DFT results

FePd2 [I4/mmm, tetragonal] was studied in DFT (PBEsol), where its 300 K current-weighted mean free path of conduction electrons equals 75 nm and its spin polarisation of the current towards the majority spin equals 87 %.